When ScRu4Sn3 [I4/mmm] is calculated with r2SCAN, the distance between the nearest ruthenium and tin atoms is 2.71 Å and the distance between the nearest scandium and ruthenium atoms is 2.79 Å. When V15Al [Pm-3m] is calculated with r2SCAN, the closest V–V contact distance is 2.53 Å and the distance between the nearest vanadium and aluminum atoms is 2.67 Å. We ran r2SCAN on tetragonal Al5Rh2Zr [I4/mmm, no. 139] and found that its distance between the nearest rhodium and aluminum atoms is 2.47 Å and its distance between the nearest zirconium and aluminum atoms is 2.88 Å. We ran r2SCAN on tetragonal AgNi3Hf8 [P4/mmm, no. 123] and found that its distance between the nearest hafnium and nickel atoms is 2.75 Å and its distance between the nearest hafnium and silver atoms is 3.00 Å. We ran r²SCAN+rVV10 on orthorhombic InAuLa2Se5 [Cmc21, no. 36] and found that its distance between the nearest gold and selenium atoms is 2.47 Å, its distance between the nearest indium and selenium atoms is 2.59 Å and its distance between the nearest lanthanum and selenium atoms is 3.05 Å. When rhombohedral Ga4PdIr2Ba [R-3m, no. 166] is calculated with r2SCAN, the distance between the nearest iridium and gallium atoms is 2.56 Å, the distance between the nearest palladium and gallium atoms is 2.58 Å and the distance between the nearest barium and gallium atoms is 3.33 Å. We ran r2SCAN on tetragonal CuLuOS [P4/nmm, no. 129] and found that its distance between the nearest lutetium and oxygen atoms is 2.18 Å and its distance between the nearest copper and sulfur atoms is 2.39 Å. When monoclinic Co2Mg3La2 [C2/m, no. 12] is calculated with r2SCAN, the closest Co–Co contact distance is 2.22 Å, the distance between the nearest magnesium and cobalt atoms is 2.88 Å and the distance between the nearest lanthanum and cobalt atoms is 2.99 Å. When orthorhombic Bi3CsS5 [Pnma, no. 62] is calculated with r²SCAN+rVV10, the distance between the nearest bismuth and sulfur atoms is 2.62 Å and the distance between the nearest cesium and sulfur atoms is 3.43 Å. We ran r2SCAN on orthorhombic Nb3CaO6 [Immm, no. 71] and found that its distance between the nearest niobium and oxygen atoms is 2.00 Å and its distance between the nearest calcium and oxygen atoms is 2.32 Å. We ran r2SCAN on hexagonal Bi2GaHf6 [P-62m, no. 189] and found that its distance between the nearest hafnium and gallium atoms is 2.67 Å and its distance between the nearest hafnium and bismuth atoms is 2.97 Å. When La3Ag2 [I4/mmm] is calculated with r2SCAN, the distance between the nearest lanthanum and silver atoms is 3.27 Å. When orthorhombic PdY [Cmcm, no. 63] is calculated with r2SCAN, the closest Pd–Pd contact distance is 2.90 Å and the distance between the nearest yttrium and palladium atoms is 2.91 Å. When orthorhombic CuYEuSeS2 [Cmcm, no. 63] is calculated with r2SCAN, the distance between the nearest copper and sulfur atoms is 2.31 Å, the distance between the nearest copper and selenium atoms is 2.47 Å, the distance between the nearest yttrium and sulfur atoms is 2.75 Å and the distance between the nearest europium and sulfur atoms is 3.01 Å. When monoclinic UNaP3O11 [P21/c, no. 14] is calculated with r2SCAN, the distance between the nearest phosphorus and oxygen atoms is 1.47 Å, the distance between the nearest uranium and oxygen atoms is 1.76 Å and the distance between the nearest sodium and oxygen atoms is 2.30 Å. We ran r2SCAN on Sr3AgF7 [Cmcm] and found that its distance between the nearest silver and fluorine atoms is 2.30 Å and its distance between the nearest strontium and fluorine atoms is 2.40 Å. When TaCu3Po2Se2 [Cmm2] is calculated with r²SCAN+rVV10, the distance between the nearest copper and selenium atoms is 2.44 Å, the distance between the nearest tantalum and selenium atoms is 2.45 Å and the distance between the nearest copper and polonium atoms is 2.64 Å. We ran r2SCAN on tetragonal Ga2CuMn [P4/mmm, no. 123] and found that its distance between the nearest copper and gallium atoms is 2.65 Å and its distance between the nearest manganese and gallium atoms is 2.65 Å. When monoclinic IrCa2Li2O6 [C2/m, no. 12] is calculated with r2SCAN, the distance between the nearest iridium and oxygen atoms is 1.94 Å, the distance between the nearest lithium and oxygen atoms is 1.99 Å and the distance between the nearest calcium and oxygen atoms is 2.32 Å. When hexagonal Ca6SiBi2 [P-62m, no. 189] is calculated with r²SCAN+rVV10, the distance between the nearest calcium and silicon atoms is 3.09 Å and the distance between the nearest calcium and bismuth atoms is 3.20 Å. When monoclinic In3ZnSc3 [C2/m, no. 12] is calculated with r2SCAN, the distance between the nearest scandium and zinc atoms is 2.87 Å, the distance between the nearest zinc and indium atoms is 2.89 Å and the distance between the nearest scandium and indium atoms is 2.97 Å. When hexagonal Al2Cu3Sc [P63/mmc, no. 194] is calculated with r2SCAN, the distance between the nearest copper and aluminum atoms is 2.50 Å and the distance between the nearest scandium and copper atoms is 2.72 Å. We ran r2SCAN on LaAg2Zn2 [I4/mmm] and found that its distance between the nearest silver and zinc atoms is 2.60 Å and its distance between the nearest lanthanum and silver atoms is 3.40 Å. When orthorhombic V2O3F [Cmcm, no. 63] is calculated with r²SCAN+U, the distance between the nearest vanadium and oxygen atoms is 1.74 Å and the distance between the nearest vanadium and fluorine atoms is 1.99 Å.